First-principles data

CaBa2Te3 (No. 164), (10-12) surface, CaBa2Te3-terminated, with CaBa2Te3 beneath, from the bulk band edges by hybrid DFT (HSE06) → E_vac − E_VBM 4.76 eV
In2TaNbO8 (P2) by r²SCAN+D3(BJ) → lowest zone-centre optic mode frequency (negative when imaginary) 115.8 cm-1, average ε∞ 4.657, directionally averaged long-wavelength refractive index 2.158
CaAlSiH (P3m1), at 600 K by DFT (r2SCAN) → frequency at 50% cumulative lattice thermal conductivity for 100 nm grains 110 cm-1, frequency at 90% cumulative lattice thermal conductivity for 100 nm grains 291 cm-1
PtZr2HfS8 (No. 12) by hybrid DFT (HSE06) → computed Eg (direct) 1.515 eV, hole eff. mass (directional harmonic avg.) 0.632 mₑ
C3H5LiO4 (No. 14), (11-2) surface, terminated by H (out of Li2H5CO), with Li2H4CO (out of Li2H5CO) and HO3 beneath by r²SCAN+rVV10 → outward relaxation of surface H atoms relative to the slab center 0.02 angstrom
InRu6Zr5 (No. 71) by DFT (r2SCAN) → minimum zirconium–ruthenium bond distance d_min 2.77 angstrom, minimum ruthenium–indium bond distance d_min 2.85 angstrom
CuGaSe2(101) [I-42d]/TeO2(110) [P4_12_12] heterointerface by r²SCAN+rVV10 with HSE06 band edges → Ev(film) - Ev(substrate) 1.73 eV, Ec(film) - Ec(substrate) -1.03 eV
BaF2(111) [Fm-3m]/Bi2Te2Se(0001) [R-3m] heterointerface by r²SCAN+rVV10 with HSE06 band edges → Ev(film) - Ev(substrate) -3.65 eV, Ec(film) - Ec(substrate) 4.89 eV
Pd3B (No. 62) by r²SCAN+DMFT at 600 K with a fixed double counting → DMFT magnetic-ion character of the band-edge states (lesser of the two edge values, 0 if there is no gap or a broad band defines it) 0.00 %
SnGa2FeO6 (No. 1) by r²SCAN+U → switching energy barrier ΔE (upper limit) 162 meV per atom
Ti3B2C2 (No. 166) by DFT (r2SCAN) → volume 9.5 Å³ per atom
ZnO (P63mc), Al on Zn's site, site 2b at 1/3 2/3 0.17 by r²SCAN with HSE06 band edges (remark: further charges may be stable) → (+/0) charge transition level above the VBM 2.41 eV, donor ionization energy (+/0) 0.03 eV; vs measured: ZnO (wurtzite, P63mc): defect level below the conduction band 53 meV, or 0.053 eV (for Al, donor, Zn site)
CsNpOsO6 (Imma) by r²SCAN shifted to the HSE06 gap → refractive index n (λ → ∞) 2.76, electronic dielectric constant 7.60, refractive index at 589 nm 3.23, Δn (long-wavelength limit) 0.835, double refraction for 589 nm light 1.182, threshold energy for direct absorption of 1 per micrometer 1.59 eV
hafnium dioxide (No. 14), titanium interstitial migration, monoclinic, charge state +2 by hybrid DFT (HSE06) (remark: If the spin changes on the way, to 2 unpaired electrons, the barrier in r2SCAN could be as low as 2.66 eV; If the spin changes on the way, to 2 unpaired electrons, the barrier in HSE06 could be as low as 2.61 eV) → [1 0 1] migration barrier 2.83 eV
MnCr2Ta (No. 216), (111) biaxial strain, ε∥ = +2.4%, ε⊥ = 0 by rSCAN → N(E) within ~0.2 eV of EF 0.523 states/eV per atom, average Fermi velocity 2.450 10⁵ m/s
SnAlBa2Te5 (No. 36) by r²SCAN+rVV10 → computed Eg (with SOC) 0.00 eV
CrP2S6 (No. 146), 300 K by r²SCAN+rVV10 → median heat-carrier MFP 55 nm, median vg of heat-carrying phonons 2.9 km s⁻¹, τ_median of heat-conducting phonons 16 ps
Ti2PtCuAl2 (P-6m2) by PET-OMAD-S (machine-learned potential) → c44 40.05 GPa, Voigt-Reuss-Hill Poisson ratio ν_VRH 0.338, isotropic aggregate VP 5.297 km s⁻¹, polycrystalline shear wave velocity 2.622 km s⁻¹, ΘD (elastic) 357.8 K
Al5Au7 (No. 12) by DFT (r2SCAN) → ⟨V_Bader⟩(Au) 23.7 Å³, ⟨V_Bader⟩(Al) 7.0 Å³
RhTiCa (No. 129) by DFT (r2SCAN) → spectral extent of optical hyperbolicity 0.00 eV, average interband ε₂ between 800 and 2500 nm 22
PaRbAs2O6 (No. 148) by r²SCAN shifted to the HSE06 gap → n(E ⊥ c) at 589 nm 1.95, refractive index n in the crystallographic c direction at λ = 589 nm 1.81
Fe2Sr2OS2H2 (No. 139) by DFT-PBEsol → volume 14.9 Å³ per atom
InCu2Sc6 (No. 71) by DFT (r2SCAN) → volume 21.2 Å³ per atom
Mo6ZnTe6 (No. 5) by hybrid DFT (HSE06) → computed Eg (with SOC) 0.00 eV
P2O3F4 (Pcca) by r²SCAN+rVV10 → minimum phosphorus–oxygen bond distance d_min 1.45 angstrom, minimum phosphorus–fluorine bond distance d_min 1.53 angstrom
LaScS2 (R-3m) by DFT (r2SCAN) → bulk resistivity at room temperature 22.0 μΩ·cm
ZnMnTi2O6 (R3), at 600 K by r²SCAN+U → κ_lat (a axis) 3.4 W m-1 K-1, κph ∥ b 3.4 W m-1 K-1, lattice thermal conductivity along the c axis 2.6 W m-1 K-1
MoSSe/W0.5Mo0.5S2 van der Waals heterostructure by HSE06 with r²SCAN's spin-orbit shift → computed band gap of the bottom layer 2.051 eV, computed band gap of the top layer 1.938 eV
Al3LiCs2F12 (No. 166), lithium vacancy, optimal growth conditions for forming the defect by r²SCAN with HSE06 band edges (remark: further charges may be stable) → defect formation energy with EF halfway between the VBM and CBM -0.52 eV
GaInCuAgTe4 (No. 82) by strained cells' stresses (r²SCAN+rVV10) → longitudinal (P-wave) modulus fed into AMSET 77 GPa
Al2ZnTa (No. 119) by hybrid DFT (HSE06) → lowest zone-centre optic mode frequency (negative when imaginary) 137.7 cm-1
SnCuAu2 (No. 123) by DFT-PBEsol → ΘD (elastic) 150.4 K